Computed values

| compound | space group | method | bulk over shear modulus | longitudinal sound speed [km/s] | transverse sound speed [km/s] | mean sound speed [km/s] | Debye temperature [K] | minimum lattice thermal conductivity [W/(m K)] |
|---|---|---|---|---|---|---|---|---|
| monoclinic barium superoxide | P2₁/c | DFT (r2SCAN) | 2.03 | 3.56 | 1.94 | 2.16 | 251 | 0.63 |